| Crystal | Space group | System | Functional | Remark | Result | observed |
|---|---|---|---|---|---|---|
| CaTiBi3 | No. 57 | - | r²SCAN+rVV10 | - | V_zz(Ca) -0.73 ×10²¹ V/m²; asymmetry parameter of the electric field gradient at Ca 0.54; magnitude of the Ca quadrupole coupling constant 0.721 MHz; frequency of the uppermost Ca NQR line 0.150 MHz; V_zz(Ti) -2.60 ×10²¹ V/m²; asymmetry parameter of the electric field gradient at Ti 0.26 | - |
| Zr4MoC5 | R-3m | - | r2SCAN | - | compression modulus 252 GPa | - |
| Sr2AgCuAs2 | No. 187 | - | SevenNet-0 (machine-learned potential) | - | lowest zone-center optical phonon frequency (negative if imaginary) 57.00 1/cm | - |
| CsVN2 | No. 227 | uniaxial strain ε = +0.5% along [110] | HSE06 | - | calculated energy gap 1.25 eV | - |
| La2MnIr4Si3 | P-4m2 | - | r2SCAN | - | shortest Ir–Si bond length 2.44 Å; shortest Mn–Ir bond length 2.50 Å; shortest La–Ir bond length 3.18 Å | - |
| K2BaCdBiSb | No. 26 | - | r²SCAN+rVV10 | - | V_zz(Bi) -50.4 ×10²¹ V/m²; asymmetry parameter of the electric field gradient at Bi 0.75; magnitude of the Bi quadrupole coupling constant 515 MHz; frequency of the uppermost Bi NQR line 81.8 MHz; V_zz(Sb) -23.8 ×10²¹ V/m²; asymmetry parameter of the electric field gradient at Sb 0.92 | - |
| AuIrF6 | No. 2 | - | r²SCAN+rVV10 | - | formation energy from the elements -1.40 eV/atom | - |
| BaSb2 | P21/m | - | r²SCAN+rVV10 | - | D_calc 5.97 g cm⁻³ | - |
| BaPdPtSn | No. 160 | - | r2SCAN | - | number of electrons in occupied 5s states per Sn atom 1.5; occupied Sn 5s band centre relative to E_F -7.95 eV; number of electrons in occupied 5p states per Sn atom 3.1; occupied Sn 5p band centre relative to E_F -3.11 eV | - |
| LaNi4Zn8 | No. 139 | - | r2SCAN | - | mean atomic volume 14.2 Å³/atom | - |
| Cd2GeS4 | No. 121 | - | HSE06 | - | calculated energy gap 3.11 eV | - |
| 3R-tungsten disulfide | No. 160 | free-standing 2D crystal, 1-layer slab | G0W0+BSE | - | ground-state direct-exciton binding energy 0.527 eV; lowest bright exciton energy 2.354 eV | - |
| Li2Ga2SeS3 | No. 5 | - | SevenNet-0 (machine-learned potential) | - | compression modulus 36 GPa | - |
| Be2Cd3SSe4 | No. 44 | - | PBEsol | - | compression modulus 61 GPa | - |
| Hg2Mg5S4Se3 | R3m | - | MS1 | doubtful: it includes the strain energy of another functional's geometry | formation energy from the elements -1.09 eV/atom | - |
| Sc4C2SbP | P-6m2 | - | PET-OMat-S (machine-learned potential) | - | lowest zone-center optical phonon frequency (negative if imaginary) 59.61 1/cm | - |
| BaMo2(P2O7)2 | No. 15 | for T = 300 K | r²SCAN+U | - | lattice thermal conductivity κ_L 1.4 W m-1 K-1; lattice thermal conductivity κ_pure of isotopically pure material 1.4 W m-1 K-1; κ_L at 100 nm grain size 1.3 W m-1 K-1; phonon thermal diffusivity D_ph 0.69 mm²/s; ρc_v 2.03 MJ/(m³ K); heat-capacity-weighted anharmonic phonon linewidth as a percentage of frequency 2.7 | - |
| Ba2InIrO6 | No. 12 | - | r2SCAN | - | average Bader volume per Ba atom 22.5 Å3; average Bader volume per In atom 11.1 Å3; average Bader volume per Ir atom 11.0 Å3; average Bader volume per O atom 12.9 Å3 | - |
| FrK2Yb(PO4)2 | No. 164 | - | r2SCAN | - | number of electrons in occupied 3p states per K atom 6.0; VBM-referenced center of mass of the occupied K 3p partial DOS -12.02 eV; number of electrons in occupied 5d states per Yb atom 1.3; VBM-referenced center of mass of the occupied Yb 5d partial DOS -3.78 eV; number of electrons in occupied 4f states per Yb atom 13; VBM-referenced center of mass of the occupied Yb 4f partial DOS -1.26 eV | - |
| Mg2LaNbO6 | No. 146 | - | WC | doubtful: it includes the strain energy of another functional's geometry | formation energy from the elements -3.02 eV/atom | - |
| Pd4S | P-421c | - | r2SCAN | - | shear modulus of elasticity 39.2 GPa; Young's modulus (Y) 109 GPa; Poisson's coefficient ν 0.38; D_calc 10.2 g cm⁻³; K 157 GPa; A^U 0.18 | density 10.27 g/cm³ (single crystal, 298 K) |
| amorphous Si-Hf-La-O (cation ratio Si:Hf:La = 36:34:30) | - | - | r2SCAN | a learned potential made the glass | ε(0) 14.759 | - |
| Sr2Mg12Pt7 | No. 174 | - | r2SCAN | - | worst-axis resistivity scaling figure of merit ρ_0 × λ 24.6 ×10⁻¹⁶ Ω m² | - |
| Ir6BeZnGa4 | No. 99 | - | r2SCAN | - | shear modulus of elasticity 111 GPa; Young's modulus (Y) 291 GPa | - |